{"compound": "Sr₂PtO₄", "space_group": "No. 65", "method": "LDA", "directionally averaged hole effective mass (harmonic mean) [mₑ]": 1.411}
{"compound": "K2LiOCl", "space_group": "P4/mmm", "method": "r2SCAN", "in-plane electron effective mass m*ab [mₑ]": 0.46, "electron effective mass along [001] [mₑ]": 0.52}